Calculated properties

| crystal | functional | remark | result | expt. |
|---|---|---|---|---|
| Fm-3m LaSb(100) on P63/mmc Ti2AlN(10-10) | r2SCAN+rVV10 | - | W_sep 1.11 J m-2; minimum distance across the interface d_min 2.71 Å; ΔΦ (LaSb relative to Ti₂AlN) -0.279 eV | - |
| cubic TmIn₃(100) with a cubic Fe(100) overlayer | r2SCAN+rVV10 | - | W_sep 2.35 J m-2; minimum distance across the interface d_min 2.67 Å; ΔΦ (Fe relative to TmIn₃) -0.481 eV | - |
| monoclinic SrBi₂O₄(100) with a cubic La₂Zr₂O₇(110) overlayer | r2SCAN+rVV10 | - | W_sep 0.500 J m-2; minimum distance across the interface d_min 2.26 Å; interfacial dipole 0.641 eV | - |
| Cc Cu2SnS3(010) on Cc Cu2GeSe3(010) | r2SCAN+rVV10 | - | W_sep 1.20 J m-2; minimum distance across the interface d_min 2.24 Å; interfacial dipole 0.111 eV | - |
| F-43m AlAs(100) on C2/m BiSe2(100) | r2SCAN+rVV10 | - | W_sep 1.57 J m-2; minimum distance across the interface d_min 2.42 Å | - |
| Ag(001) on Ti-ended Ti2AlN(0001) (211 MAX structure) | r2SCAN+rVV10 | - | W_sep 3.17 J m-2; interfacial work of adhesion (bounded above by 2γ of the metal) 2.59 J m-2; Young contact angle θY 0 degrees; film–substrate separation 2.30 Å | - |
| tetragonal GdVO₄(100) with an orthorhombic Cu₂GeTe₃(101) overlayer | r2SCAN+rVV10 | this method failed a lab check: work of separation | W_sep 0.639 J m-2 | - |
| monoclinic Pt₅Se₄(102̄) with a tetragonal Sn(110) overlayer, lattice match 2 | r2SCAN+rVV10 | - | W_sep 1.46 J m-2; minimum distance across the interface d_min 2.62 Å; ΔΦ (Sn relative to Pt₅Se₄) -0.742 eV | - |
| Fm-3m ScSe(100) on Im-3m Fe(100) | r2SCAN+rVV10 | - | W_sep 1.98 J m-2; minimum distance across the interface d_min 2.64 Å; ΔΦ (ScSe relative to Fe) -0.93 eV | - |
| P63/mmc Ti3AlC2(0001) on Fm-3m Li3Sb(110), fit 2 | r2SCAN+rVV10 | this method failed a lab check: work of separation | W_sep 2.24 J m-2 | - |
| P42/mnm IrO2(100) on P-1 CaGe2O5(100) | r2SCAN+rVV10 | this method failed a lab check: work of separation | W_sep 1.60 J m-2 | - |
| cubic PrH₂(110) with a monoclinic Cu₆Sn₅(110) overlayer | r2SCAN+rVV10 | - | W_sep 1.57 J m-2; minimum distance across the interface d_min 1.64 Å; ΔΦ (Cu₆Sn₅ relative to PrH₂) 2.58 eV | - |
| cubic Pd₁₆S₇(110) with a cubic Nb(110) overlayer | r2SCAN+rVV10 | - | W_sep 4.24 J m-2; minimum distance across the interface d_min 2.50 Å; ΔΦ (Nb relative to Pd₁₆S₇) 0.0123 eV | - |
| cubic PtIn₂(111) with a hexagonal YSi₂(112̄0) overlayer | r2SCAN+rVV10 | - | W_sep 1.45 J m-2; minimum distance across the interface d_min 2.39 Å; ΔΦ (YSi₂ relative to PtIn₂) -0.487 eV | - |
| hexagonal GdInO₃(101̄0) with a tetragonal SrGa₄(112) overlayer | r2SCAN+rVV10 | this method failed a lab check: work of separation | W_sep 1.40 J m-2 | - |
| I41/amd Mo2N(001) on Pnma CoB(110) | r2SCAN+rVV10 | - | W_sep 3.72 J m-2; minimum distance across the interface d_min 1.54 Å; ΔΦ (Mo₂N relative to CoB) -1.51 eV | - |
| Fm-3m Cu(111) on Cccm SrGa2Te4(110), fit 2 | r2SCAN+rVV10 | this method failed a lab check: work of separation | W_sep 1.36 J m-2 | - |
| Fd-3m YIr2(100) on Pmc21 AlGaN2(100) [wurtzite (11-20)] | r2SCAN+rVV10 | this method failed a lab check: work of separation | W_sep 2.58 J m-2 | - |
| hexagonal MoS₂(0001) with an orthorhombic SiS₂(100) overlayer | r2SCAN+rVV10 | - | W_sep 0.154 J m-2; minimum distance across the interface d_min 3.48 Å; interfacial dipole -0.126 eV | - |
| Pm-3m Sr3BiN(100) on Fm-3m SrO(100) | r2SCAN+rVV10 | - | W_sep 0.775 J m-2; minimum distance across the interface d_min 2.51 Å; interfacial dipole 0.556 eV | - |
| rhombohedral SrZrN₂(101̄4) with a rhombohedral BaTiF₆(011̄2) overlayer | r2SCAN+rVV10 | - | W_sep 0.761 J m-2; minimum distance across the interface d_min 2.30 Å; interfacial dipole 0.821 eV | - |
| ZrO₂(001) (tetragonal zirconia structure)–Ni(111) interface | r2SCAN+rVV10 | this method failed a lab check: a work of adhesion's change between two substrates | W_sep 1.44 J m-2; interfacial work of adhesion (bounded above by 2γ of the metal) 1.44 J m-2; Young contact angle θY 115 degrees | Ni on ZrO2: work of adhesion = 0.9 J/m² (liquid metal) |
| cubic LiF(100) with a cubic NbN(100) overlayer | r2SCAN+rVV10 | this method failed a lab check: work of separation | W_sep 0.44 J m-2 | - |
| cubic Rb₃AuO(110) with a monoclinic Pb₂O₃(100) overlayer | r2SCAN+rVV10 | - | W_sep 0.48 J m-2; minimum distance across the interface d_min 2.78 Å | - |
| monoclinic Te₂O₅(001) with a cubic K₂O(111) overlayer, lattice match 2 | r2SCAN+rVV10 | - | W_sep 1.15 J m-2; minimum distance across the interface d_min 1.88 Å; interfacial dipole -3.05 eV | - |
| monoclinic La₂Si₂O₇(011) with a cubic VRh₃(110) overlayer | r2SCAN+rVV10 | this method failed a lab check: work of separation | W_sep 1.55 J m-2 | - |
| bilayer SnS | r2SCAN+rVV10 | - | work of separation W_sep 0.482 J m-2; shear stiffness 50.6 GPa/nm; van der Waals gap (nucleus to nucleus) 2.688 Å | - |
| cubic LaAlO₃(110) with a hexagonal NiSb(101̄0) overlayer, lattice match 2 | r2SCAN+rVV10 | this method failed a lab check: work of separation | W_sep 0.519 J m-2 | - |
| tetragonal AlGaAs₂(112) [zincblende (110)] with a tetragonal AlInAs₂(100) [zincblende (110)] overlayer, lattice match 4 | r2SCAN+rVV10 | - | W_sep 1.86 J m-2; closest atomic contact across the interface 2.43 Å; interfacial dipole 0.00 eV | - |
| Cmm2 V2MoO8(010) on P63/mmc SrCuAs(10-10) | r2SCAN+rVV10 | - | W_sep 1.38 J m-2; minimum distance across the interface d_min 1.88 Å; interfacial dipole 2.73 eV | - |
| trigonal Mg₃Sb₂(101̄1) with a hexagonal C(0001) overlayer | r2SCAN+rVV10 | this method failed a lab check: work of separation | W_sep 0.323 J m-2 | - |
| rhombohedral Al₆Ge₅(101̄1) with an orthorhombic BiNbO₄(010) overlayer | r2SCAN+rVV10 | - | W_sep 2.11 J m-2; minimum distance across the interface d_min 1.76 Å; interfacial dipole -1.60 eV | - |